Simulation summary

According to r2SCAN, In2VO5 [Pnma] has a calculated band gap of 0.00 eV.

At the r2SCAN level, YAg8Ga4 [I4/mmm] shows a ρλ product along the least favorable axis of 17.8 ×10⁻¹⁶ Ω m².

At the HSE06 level, N-site S (SN) (site 3 of 3) in Mg2LaNbN4 [Pmn21] (1 out of 16) shows a lattice parameter along the a axis of 7.337 Å, a unit cell dimension b of 6.049 Å, a lattice constant c of 5.554 Å, a mean dopant-site bond length (CN = 3) of 2.403 Å and a per-atom volume change ΔV/V_0 of 3.134 %.

At the r2SCAN+U level, BaMg4Mn6O15 [Im-3m] (remark: metallic, and in good metals electrons carry most of the heat) shows a Pugh's ductility index (B/G) of 1.77, a longitudinal wave velocity of 7.16 km s⁻¹, a transverse wave speed c_T of 4.06 km s⁻¹, an average elastic wave velocity v_m of 4.52 km s⁻¹, a Debye characteristic temperature of 607 K and a lower limit of lattice thermal conductivity of 1.7 W m-1 K-1.

According to r2SCAN+rVV10, BiAlSCl4 [I-4] has a calculated band gap of 3.23 eV.

At the PBEsol level, CaNiRuSi2 [I-4m2] (remark: without LO-TO splitting) shows a highest optical phonon frequency at Γ of 410 1/cm.

At the r2SCAN level, Ta4Au2CN [P-3m1] (remark: metallic, and in good metals electrons carry most of the heat) shows a Pugh's ductility index (B/G) of 2.49, a longitudinal wave velocity of 4.73 km s⁻¹, a transverse wave speed c_T of 2.42 km s⁻¹, an average elastic wave velocity v_m of 2.71 km s⁻¹, a Debye characteristic temperature of 330 K and a lower limit of lattice thermal conductivity of 0.89 W m-1 K-1.

At the r2SCAN level, ScTaO4 (scandium tantalate) [P21/c] shows a v_t (polycrystal) of 3.981 km s⁻¹ and a Debye temperature from elastic wave velocities of 578.1 K.

According to r2SCAN, CeCu2Si2 [I4/mmm] has a ratio of absorption cross-section to particle volume for a small sphere suspended in water at wavelengths of 400 to 700 nm of 15 μm²/μm³ and a ratio of absorption cross-section to particle volume for a small sphere suspended in water at wavelengths of 700 to 1350 nm of 5.5 μm²/μm³.

At the r2SCAN level, NbCoRuGa [F-43m] shows a Ga 4s orbital occupancy per atom of 1.1, a barycentre of the filled part of the Ga 4s band referenced to the Fermi energy of -7.77 eV, a Ga 4p orbital occupancy per atom of 2.4 and a barycentre of the filled part of the Ga 4p band referenced to the Fermi energy of -3.80 eV.

According to HSE06, CsKMoO4 [P21/m] has a calculated band gap of 6.15 eV.

At the r2SCAN level, Zn2WO4 [C2/c] shows a volume of 13.4 Å3/atom.

At the r2SCAN+rVV10 level, C18H14ClP [P-1] shows an energy above hull (E_hull) of 200 meV atom⁻¹, a cohesive energy (E_coh) of 5.17 eV per atom and a ρ_calc of 1.40 g/cc.

At the r2SCAN with the coupling to phonons level, LiSc4O5 [I4/m] shows a Sommerfeld constant γ from r2SCAN of 9.86 mJ/(mol K²).

At the r2SCAN level, Y3Mg3ZnAl2 [P-62m] shows a V_zz(Y) of -5.63 ×10²¹ V/m², a η_Q(Y) of 0.86, a V_zz(Mg) of 0.13 ×10²¹ V/m², a η_Q(Mg) of 0.73, a magnitude of the Mg quadrupole coupling constant of 0.623 MHz and a highest ν_NQR(Mg) of 0.172 MHz.

At the r2SCAN+rVV10 level, Sr2NI (0001) [R-3m]/In2Ge2O7 (110) [C2/m] shows an ideal work of separation (W_sep) of 0.309 J/m2, a shortest interatomic distance across the interface of 3.10 Å and an interface dipole potential step ΔV of -1.21 eV.

At the r2SCAN level, CdAlGaSe2Te2 [C2] shows a volume of 29.6 Å3/atom.

According to r2SCAN, a Sc3CuO(100) slab [P4/mbm] (terminated by Sc over ScCuO) has a mean tensile surface stress (τ_11 + τ_22)/2 of 1.2 N/m.

At the HSE06 level, ordered SrSe0.2S0.8 [C2/m] shows a calculated lowest direct bandgap of 3.67 eV and a calculated band-gap energy (incl. SOC) of 3.23 eV.

At the PBEsol level, PdNiAu6 [I4/mmm] (under biaxial strain of +1% in the (001) plane) shows a mean density of states in a window of roughly ±0.2 eV centred on E_F of 0.482 states/eV per atom, a strain-induced change in total energy of 0.404 meV atom⁻¹ and an average in-plane stress (σ_xx + σ_yy)/2 (tensile > 0) of 0.586 GPa.

At the r2SCAN+U level, MnTaWO6 [P42nm] shows an rms atomic displacement of manganese per Cartesian direction at 0 K of 0.043 Å, an rms atomic displacement of tantalum per Cartesian direction at 0 K of 0.028 Å, an rms atomic displacement of tungsten per Cartesian direction at 0 K of 0.027 Å and an rms atomic displacement of oxygen per Cartesian direction at 0 K of 0.055 Å.

At the r2SCAN level, ScRhAl [Imma] shows an average Bader volume of Sc of 11.5 Å³, an average Bader volume of Rh of 26.9 Å³ and an average Bader volume of Al of 11.2 Å³.

According to r2SCAN+U and HSE06, SnMoO4 [I41md] (remark: signs depend on the cell's orientation) has a piezoelectric polarisation per unit strain, e15 of -0.48 C m⁻², a piezoelectric polarisation per unit strain, e31 of -0.08 C m⁻² and a piezoelectric polarisation per unit strain, e33 of 0.12 C m⁻².

At the r2SCAN level, TbCuB5O10 [Ibam] (at a temperature of 600 K) shows a κ_ph of 3.2 W m-1 K-1, a phonon thermal conductivity of the isotopically pure crystal of 3.2 W m-1 K-1, a lattice contribution to the thermal conductivity with 100 nm grains of 3.0 W m-1 K-1, a thermal diffusivity α (lattice only) of 0.94 mm²/s, an isochoric heat capacity Cv of 3.39 MJ/(m³ K) and a heat-capacity-weighted anharmonic linewidth-to-frequency ratio in percent of 3.8.

At the PBEsol level, PtB (platinum monoboride) [R-3m] shows a ρ_calc of 14.97 g/cc, an energy relative to competing phases of 12 meV atom⁻¹ and a N(E_F) of 0.17 per eV per atom. In experiments on PtB (hexagonal, P63/mmc), the density is 17.25 g/cm³ (theoretical density from lattice).

According to rev-vdW-DF2, a neutral S vacancy in ScPd5S [P4/mmm] (28-atom cell, from the pure elements) (remark: doubtful: it includes the strain energy of another functional's geometry) has a ΔE_f of 1.30 eV.

According to AFQMC on cohesion (against r2SCAN), Mg2NbN3 [C2/m] has an AFQMC correction to the cohesive energy of 0.07 eV per atom.

At the r2SCAN level, Y2Ga3Si [Pmm2] shows an EPC constant λ of 0.52, a relative contribution of the three lowest phonon branches to λ of 51 %, a superconducting critical temperature T_c of 0.91 K, a T_c (anisotropic) of 0.97 K, a McMillan T_c of 1.1 K and a critical temperature T_c estimated with the Allen–Dynes equation of 1.1 K.

According to HSE06, Mg2CoO4 [P4122] has a largest atomic magnetic moment of 0.98 μB, a saturation magnetization of 0.00 T and a min(E_non-FM) − E_FM of -4 meV per magnetic atom.

At the r2SCAN level, La3Cu4Sn4 [Immm] shows a Sn 5s orbital occupancy per atom of 1.4, a barycentre of the filled part of the Sn 5s band referenced to the Fermi energy of -7.37 eV, a Sn 5p orbital occupancy per atom of 3.1 and a barycentre of the filled part of the Sn 5p band referenced to the Fermi energy of -2.16 eV.

At the r2SCAN level, Hf2(PO4)2(SO4) [Cc] shows a V_zz(S) of -1.04 ×10²¹ V/m², a η_Q(S) of 0.77, a magnitude of the S quadrupole coupling constant of 1.75 MHz and a highest ν_NQR(S) of 0.959 MHz.

At the vdW-DF3-opt2 level, VMoPd [P4/nmm] shows a mean density of states in a window of roughly ±0.2 eV centred on E_F of 0.959 states/eV per atom.